Task: estimate the r²SCAN shifted to the HSE06 gap result for F₆Fr₂InRb in Fm3̄m, no. 225.
Answer: onset of direct absorption at 10 per μm 8.34 eV, direct absorption at 589 nm 0.00 per μm and efficiency of an ideal solar cell 0.5 μm thick by direct absorption 0.0 %